DFT results

## RuB₂₆N₂₇ [Cm]
a learned potential, harmonic, at constant volume, without any electrons' part, on a structure that the potential relaxed and DFT didn't results
harmonic vibrational heat capacity at T = 298 K using a machine-learning force field (MLFF): 540 J/(mol K)

## Ti₂Pd₂Sn [R3̄m], (0001) facet, 14.2 Å thin film
PBEsol+DMFT results
Sommerfeld parameter γ: 15.775 mJ/(mol K²)

## AgCuHgSnTe₄ [I4̄]
r²SCAN+rVV10 results
isochoric molar heat capacity at 50 K: 104.8 J/(mol K)
isochoric molar heat capacity at 100 K: 161.6 J/(mol K)
isochoric molar heat capacity at 200 K: 188.0 J/(mol K)
isochoric molar heat capacity at 298 K: 194.4 J/(mol K)
isochoric molar heat capacity at 600 K: 198.4 J/(mol K)
isochoric molar heat capacity at 1000 K: 199.2 J/(mol K)

## La₃BeAlS₇ [P6₃]
DFT (r2SCAN) results
isochoric molar heat capacity at 50 K: 66 J/(mol K)
isochoric molar heat capacity at 100 K: 154 J/(mol K)
isochoric molar heat capacity at 200 K: 239 J/(mol K)
isochoric molar heat capacity at 298 K: 268 J/(mol K)
isochoric molar heat capacity at 600 K: 290 J/(mol K)
isochoric molar heat capacity at 1000 K: 296 J/(mol K)

## Sr₂PtAu [P2₁/m]
DFT (r2SCAN) results
formation energy relative to the convex hull: 0.0 meV per atom
cohesive energy E_c: 4.05 eV atom⁻¹
electronic DOS g(E_F): 0.38 per eV per atom
unenhanced Sommerfeld coefficient γ: 3.60 mJ/(mol K²)
density ρ: 8.48 g cm⁻³
formation energy per atom including spin-orbit coupling: -0.839 eV atom⁻¹

## VWPd₄ [P4/mmm]
DFT (r2SCAN) results
formation energy relative to the convex hull: 48 meV per atom
cohesive energy E_c: 5.00 eV atom⁻¹
electronic DOS g(E_F): 0.61 per eV per atom
unenhanced Sommerfeld coefficient γ: 8.64 mJ/(mol K²)
density ρ: 12.35 g cm⁻³
formation energy per atom including spin-orbit coupling: -0.151 eV atom⁻¹

## FeCoGa₂ [P4/mmm]
DFT (r2SCAN) results
formation energy relative to the convex hull: 93 meV per atom
cohesive energy E_c: 3.86 eV atom⁻¹
electronic DOS g(E_F): 0.23 per eV per atom
unenhanced Sommerfeld coefficient γ: 2.20 mJ/(mol K²)
density ρ: 8.63 g cm⁻³

## TiMoAl₄ [Imma], (110) facet, 8.2 Å thin film
PBEsol+DMFT results
Sommerfeld parameter γ: 14.610 mJ/(mol K²)

## TaV₂Sn [P4/mmm]
DFT (r2SCAN) results
formation energy relative to the convex hull: 42 meV per atom
cohesive energy E_c: 5.24 eV atom⁻¹
electronic DOS g(E_F): 0.51 per eV per atom
unenhanced Sommerfeld coefficient γ: 4.80 mJ/(mol K²)
density ρ: 9.90 g cm⁻³
formation energy per atom including spin-orbit coupling: -0.104 eV atom⁻¹

## ZnRhF₆ [R3̄]
DFT (r2SCAN) results
isochoric molar heat capacity at 50 K: 31.2 J/(mol K)
isochoric molar heat capacity at 100 K: 81.6 J/(mol K)
isochoric molar heat capacity at 200 K: 140.8 J/(mol K)
isochoric molar heat capacity at 298 K: 166.4 J/(mol K)
isochoric molar heat capacity at 600 K: 189.6 J/(mol K)
isochoric molar heat capacity at 1000 K: 196.0 J/(mol K)

## NbAuZn₂ [P4/mmm]
DFT (r2SCAN) results
formation energy relative to the convex hull: 58 meV per atom
cohesive energy E_c: 3.37 eV atom⁻¹
electronic DOS g(E_F): 0.33 per eV per atom
unenhanced Sommerfeld coefficient γ: 3.16 mJ/(mol K²)
density ρ: 11.07 g cm⁻³
formation energy per atom including spin-orbit coupling: -0.173 eV atom⁻¹

## U2Os3Si5 [C2/c]
DFT (r2SCAN) results
formation energy relative to the convex hull: 0.0 meV per atom
cohesive energy E_c: 6.48 eV atom⁻¹
electronic DOS g(E_F): 0.49 per eV per atom
unenhanced Sommerfeld coefficient γ: 11.6 mJ/(mol K²)
density ρ: 11.86 g cm⁻³
formation energy per atom including spin-orbit coupling: -0.621 eV atom⁻¹